Simulation summary

With r2SCAN meta-GGA, we obtain for monoclinic Cu2HgGeTeS3 (11-1) (Cm) (top layer half a plane of Hg, then S) a mean surface energy of 0.39 J/m² and a mean tensile surface stress averaged over directions of -0.6 N/m.
Calculations on orthorhombic CoCl2·H2O (010) (Pna21) (top layer Cl, then Cl and Co and, on the other side, top layer H, then O) with r2SCAN+U+rVV10 yield a mean surface energy of 0.44 J/m², a filled surface states above valence top of 0.61 eV, an empty surface states below conduction bottom of 0.23 eV and a mean tensile surface stress averaged over directions of 0.2 N/m.
Calculations on tetragonal strontium titanium oxide (001) (I4/mcm) (top layer SrO, then TiO2 and, on the other side, top layer TiO2, then SrO) with r2SCAN meta-GGA yield a mean surface energy of 1.25 J/m², a filled surface states above valence top of 1.11 eV, an empty surface states below conduction bottom of 0.20 eV and a mean tensile surface stress averaged over directions of 1.8 N/m.
With r2SCAN meta-GGA, we obtain for hexagonal ScMgAu2Si2 (10-11) (P-6m2) (top layer Au, then Si and, on the other side, top layer Sc, then Si) a mean surface energy of 1.31 J/m² and a mean tensile surface stress averaged over directions of 0.0 N/m.
With r2SCAN meta-GGA, we obtain for the (10-10) surface of BaSrNi4Ge2 (P-6m2) (ending in half a plane of BaNi2 over SrNi2 and, on the other side, ending in half a plane of BaNi2 over 2 Ge) a mean surface energy of 1.28 J/m² and a mean tensile surface stress averaged over directions of 0.7 N/m.
With r2SCAN+rVV10, we obtain for the (101) surface of Cu2GaAlTe4 (I-4) (ending in Te over Ga and, on the other side, ending in Cu over Te, Cu, Te and Al) a mean surface energy of 0.55 J/m² and a mean tensile surface stress averaged over directions of 0.3 N/m.
With r2SCAN meta-GGA, we obtain for tetragonal LaMg2AuGa (001) (I4mm) (top layer half a plane of Au, then La and, on the other side, top layer half a plane of Au, then 2 Mg) a mean surface energy of 1.10 J/m² and a mean tensile surface stress averaged over directions of 0.4 N/m.
Calculations on the (10-12) surface of TbAuGe (P63mc) (ending in half a plane of Au over Ge and 2 Tb and, on the other side, ending in half a plane of Au over Ge) with r2SCAN meta-GGA yield a mean surface energy of 1.21 J/m² and a mean tensile surface stress averaged over directions of 0.8 N/m.
With r2SCAN meta-GGA, we obtain for tetragonal Nb5Ge3 (110) (top layer 2 Ge, then 2 Nb and, on the other side, top layer 2 Nb, then Ge) a mean surface energy of 2.31 J/m² and a mean tensile surface stress averaged over directions of 2.9 N/m.
Calculations on the (01-12) surface of Hf2MnFe3 (R-3m) (ending in MnFe over Hf and, on the other side, ending in Hf over 2 Fe) with r2SCAN meta-GGA yield a mean surface energy of 2.62 J/m² and a mean tensile surface stress averaged over directions of 1.1 N/m.
Calculations on the (010) surface of LaRhSi2 (Cmcm) (ending in half a plane of La over Rh and, on the other side, ending in half a plane of La over Si) with r2SCAN meta-GGA yield a mean surface energy of 1.66 J/m² and a mean tensile surface stress averaged over directions of 2.3 N/m.
Calculations on tetragonal Ni3PtSi2 (100) (P4mm) (top layer Ni2Si, then NiPtSi and, on the other side, top layer NiPtSi, then Ni2Si) with r2SCAN meta-GGA yield a mean surface energy of 1.95 J/m² and a mean tensile surface stress averaged over directions of 1.1 N/m.
Calculations on the (210) surface of Cd8Te7Se (F-43m) (ending in Cd (out of 3 Cd) over Cd and, on the other side, ending in 2 Cd (out of 3 Cd) over Te3Se) with r2SCAN+rVV10 yield a mean surface energy of 0.57 J/m², a filled surface states above valence top of 0.44 eV and a mean tensile surface stress averaged over directions of 0.2 N/m.
With r2SCAN meta-GGA, we obtain for the (001) surface of NiCu3 (Cmmm) (ending in NiCu over 2 Cu and, on the other side, ending in 2 Cu over NiCu) a mean surface energy of 2.05 J/m² and a mean tensile surface stress averaged over directions of 1.4 N/m.
Calculations on rhombohedral Sr3MgIrO6 (10-11) (R-3c) (top layer Sr, then O and, on the other side, top layer O, then SrMg) with r2SCAN meta-GGA yield a mean surface energy of 1.26 J/m² and a mean tensile surface stress averaged over directions of 0.5 N/m.
Calculations on the (001) surface of CaMnIrGe2 (I-4m2) (ending in Ca over Ge and, on the other side, ending in Ge over MnIr) with r2SCAN meta-GGA yield a mean surface energy of 1.19 J/m² and a mean tensile surface stress averaged over directions of 0.7 N/m.
Calculations on tetragonal BaAgSn3 (112) (I4mm) (top layer Ag, then BaSn2 and, on the other side, top layer Sn, then BaSn2) with r2SCAN meta-GGA yield a mean surface energy of 0.49 J/m² and a mean tensile surface stress averaged over directions of 0.9 N/m.
Calculations on orthorhombic CoNi3 (001) (Pmmm) (top layer Ni, then Co and, on the other side, top layer Ni, then Ni and Co) with r2SCAN meta-GGA yield a mean surface energy of 2.56 J/m² and a mean tensile surface stress averaged over directions of 1.8 N/m.
Calculations on the (100) surface of Ca2Rh2Ga3Sn (Cm) (ending in Ca over Sn and, on the other side, ending in Ca over 2 Ga) with r2SCAN meta-GGA yield a mean surface energy of 0.81 J/m² and a mean tensile surface stress averaged over directions of 0.5 N/m.
Calculations on cubic Laves phase LuAl2 (111) (Fd-3m) (top layer half a plane of Lu, then Al and, on the other side, top layer half a plane of Lu, then 3 Al) with r2SCAN meta-GGA yield a mean surface energy of 1.58 J/m² and a mean tensile surface stress averaged over directions of 1.6 N/m.
Calculations on monoclinic Zr3Rh7Si4 (001) (C2/m) (top layer Si, then RhSi and, on the other side, top layer Rh, then Zr) with r2SCAN meta-GGA yield a mean surface energy of 2.16 J/m² and a mean tensile surface stress averaged over directions of 0.5 N/m.
Calculations on orthorhombic Ba2BiInS5 (021) (Cmc21) (top layer half a plane of S, then S) with r2SCAN+rVV10 yield a mean surface energy of 0.68 J/m² and a mean tensile surface stress averaged over directions of 0.5 N/m.